DFT results

Q: What does vdW-DF-cx give for AlB2-type HoB₂?
A: The unit-cell volume is 35.28 Å³ and the number of formula units Z is 1.

Q: What does r²SCAN give for Li₂Lu₅H₂Te₆ (P3̄m1, No. 164)?
A: The unit cell volume (15 atoms) is 341.7 Å³ and the volume per atom is 22.78 Å³.

Task: estimate the PBE+D3(BJ) result for TaSbMo₂O₁₁ (R3m, No. 160).
Answer: unit cell volume (hexagonal axes, Z = 3) 696.8 Å³ and volume per atom 15.48 Å³

Task: estimate the rVV10 result for Pd2PtTeS5 (Cm).
Answer: volume of the conventional unit cell 361.4 Å³ and number of formula units Z 2

Q: What does r²SCAN give for Ta₂IrAu (P4/mmm, No. 123)?
A: The cell volume (Z = 1) is 66.20 Å³.

Task: estimate the r²SCAN result for chalcopyrite CdSiAs₂.
Answer: unit cell volume 383.5 Å³, number of formula units Z 4 and volume per atom 23.97 Å³

Q: What does PET-OMat-S (machine-learned potential) give for V₃NiSi₄ (R3, No. 146)?
A: The unit cell volume (hexagonal axes) is 309.8 Å³ and the number of formula units Z is 3.

Task: estimate the r²SCAN+rVV10 result for Rb₂HfTe₂F (P3̄m1, No. 164).
Answer: unit cell volume 171.4 Å³ and number of formula units Z 1

Task: estimate the r²SCAN result for BaRh₄As₁₂ (Im3̄, No. 204).
Answer: volume of the conventional unit cell (Z = 2) 641.9 Å³ and volume per atom 18.88 Å³

Task: estimate the r²SCAN result for TaTi₂O₆ (P312, No. 149).
Answer: unit cell volume (Z = 1) 97.29 Å³

Q: What does MACE-MPA-0 (machine-learned potential) give for Sc₆GaN₇ (Immm, No. 71)?
A: The volume of the conventional unit cell is 315.1 Å³ and the number of formula units Z is 2.

Task: estimate the r²SCAN result for MgCdHgZnO₄ (Cm, No. 8).
Answer: unit cell volume 225.3 Å³ and number of atoms in the cell 16

Task: estimate the r²SCAN result for Ag₄Br₃Cl (Pm3̄m, No. 221).
Answer: cell volume V 187.9 Å³, number of formula units Z 1 and volume per atom 23.49 Å³

Q: What does r²SCAN give for MgIr₃ (P6₃/mmc, No. 194)?
A: The unit cell volume is 116.0 Å³ and the number of atoms in the cell is 8.

Task: estimate the r²SCAN result for BaPtSn2 (Cmcm).
Answer: cell volume 441.0 Å³ and number of atoms in the cell 16

Task: estimate the r²SCAN result for VNi₄Pt (P2₁/m, No. 11).
Answer: unit-cell volume (Z = 2) 139.7 Å³

Task: estimate the r²SCAN result for SrLaRu2Ge2 (P4mm).
Answer: volume of the conventional unit cell 136.5 Å³ and number of formula units Z 1

Task: estimate the AM05 result for rutile TiO₂ (P4₂/mnm, No. 136).
Answer: conventional cell volume 62.44 Å³ and number of formula units Z 2

Q: What does r²SCAN give for MgBe7O8 (P3m1)?
A: The cell volume V is 116.8 Å³ and the number of formula units Z is 1.

Task: estimate the GFN1-xTB (tight binding) result for Al₂GaP₃ (Cmc2₁, No. 36).
Answer: conventional cell volume 522.0 Å³ and number of formula units Z 4

Q: What does PW91 give for LaAlGe (P4/nmm, No. 129)?
A: The cell volume V is 139.5 Å³, the number of formula units Z is 2 and the volume per atom is 23.25 Å³.

Task: estimate the r²SCAN result for Pt₅ZnBi (P4/mmm, No. 123).
Answer: cell volume V (Z = 1) 121.5 Å³

Q: What does r²SCAN+rVV10 give for In₂BiP (I4̄2d, No. 122)?
A: The unit cell volume is 496.0 Å³, the number of formula units Z is 4 and the volume per atom is 31.00 Å³.

Q: What does r²SCAN give for RuO₂ (I4/m, No. 87)?
A: The unit cell volume is 315.6 Å³ and the number of atoms in the cell is 24.

Q: What does rVV10 give for C₂Br₄S₂ (P2₁/c, No. 14)?
A: The conventional cell volume (Z = 2) is 392.3 Å³.

Task: estimate the r²SCAN result for Co₃Ni₂ (R3̄m, No. 166).
Answer: volume of the conventional unit cell (hexagonal axes, Z = 3) 159.8 Å³

Task: estimate the HSE06 result for LaBiThO₂ (I4mm, No. 107).
Answer: volume of the unit cell (Z = 2) 217.0 Å³

Task: estimate the PBEsol result for CaHgAs (P6₃/mmc, No. 194).
Answer: cell volume 140.8 Å³ and number of formula units Z 2

Task: estimate the LDA result for Sr2NiWO6 (I4/m).
Answer: conventional cell volume 233.4 Å³ and number of atoms in the cell 20

Q: What does r²SCAN+rVV10 give for CaYAuTe₂Se (Cmcm, No. 63)?
A: The volume of the unit cell is 644.6 Å³ and the number of atoms in the cell is 24.

Task: estimate the r²SCAN result for Sr₃AlO₄F (I4/mcm, No. 140).
Answer: cell volume 509.0 Å³ and number of atoms in the cell 36

Q: What does Stillinger-Weber (force field) give for Zn₃Se₂Te (P3m1, No. 156)?
A: The unit cell volume (6 atoms) is 148.5 Å³.